Calculations on Ho6O12Os (0001) in R-3 with HSE06, as a correction to r2SCAN+rVV10 (remark: 4f levels left out) yield a surface ionization energy I from DFT-HSE06 of 5.79 eV and a surface electron affinity (EA) from the HSE06 hybrid functional of 4.44 eV.

Calculations on CsRbS (100) in Pnma with HSE06, as a correction to r2SCAN+rVV10 yield a surface ionization energy I from DFT-HSE06 of 2.97 eV and a HSE06 electron affinity of the most stable surface of -0.31 eV.

With HSE06, as a correction to r2SCAN+rVV10, we obtain for CdI4Mn (100) in C2/m a surface ionization energy I from DFT-HSE06 of 6.57 eV and a surface electron affinity (EA) from the HSE06 hybrid functional of 3.90 eV.

Calculations on AsMgPSi (110) in I212121 with HSE06, as a correction to r2SCAN+rVV10 yield a surface ionization energy I from DFT-HSE06 of 5.68 eV and a surface electron affinity (EA) from the HSE06 hybrid functional of 3.83 eV.

With HSE06, as a correction to r2SCAN+rVV10, we obtain for chalcopyrite As2BeSn (110) a surface ionization energy I from DFT-HSE06 of 5.25 eV and a HSE06 electron affinity of the most stable surface of 3.93 eV.

With HSE06, as a correction to r2SCAN+rVV10, we obtain for the (100) surface of PbPo in Fm-3m (atoms: as cut) a surface ionization energy I from DFT-HSE06 of 4.49 eV and a surface electron affinity (EA) from the HSE06 hybrid functional of 3.98 eV.